Task: estimate the optB88-vdW result for La2Ni2In (P4/mbm).
Answer: DOS near EF (about ±0.2 eV) 0.690 states/eV per atom

Task: estimate the PET-OMat-S (machine-learned potential) result for trigonal Ga2AlPAs2 (P3m1) (+1.5% isotropic strain within the (0001) plane).
Answer: isotropic average of the lattice thermal conductivity tensor at room temperature 27.21 W/m-K, lattice thermal conductivity perpendicular to the c axis at room temperature 29.82 W/m-K, phonon thermal conductivity along the c-axis at room temperature 21.98 W/m-K and mean κ_lat of the monoisotopic crystal at room temperature 27.61 W/m-K

Task: estimate the DFT-r2SCAN result for monoclinic AgGaO(SeO4) (C2/c).
Answer: E_form -1.0 eV atom⁻¹

Q: What does DFT-r2SCAN give for B-type scandia (C2/m)?
A: The ωLO,max is 739 1/cm.

Q: What does r2SCAN+U give for BaMo(AsO4)2 (P-3)?
A: The net magnetization is 0.0 μB per atom.

Task: estimate the r2SCAN+rVV10 and r2SCAN result for rhombohedral Ag3VSeS3 (R3m).
Answer: ν of the strongest IR band 396 1/cm, intensity of the strongest infrared line 427 km/mol, total IR intensity 590 km/mol and ωLO,max 407 1/cm

Q: What does DFT-r2SCAN give for USiSe (I4/mmm)?
A: The Fermi-level DOS projected onto U 6d orbitals (per eV per U atom) is 0.13, the Fermi-level DOS projected onto U 5f orbitals (per eV per U atom) is 1.64, the Fermi-level DOS projected onto Si 3p orbitals (per eV per Si atom) is 0.20 and the Fermi-level DOS projected onto Se 4p orbitals (per eV per Se atom) is 0.090.

Task: estimate the DFT-r2SCAN result for tetragonal HfCuSiP (P4/nmm).
Answer: free-carrier plasma frequency 3.53 eV, root-mean-square Fermi velocity 7.24 ×10⁵ m/s, λ × ρ0 30.0 ×10⁻¹⁶ Ω m², lowest plasma frequency ωp 2.15 eV, max. plasma freq. 4.04 eV and product of resistivity and electron mean free path along the most favourable axis 23.9 ×10⁻¹⁶ Ω m²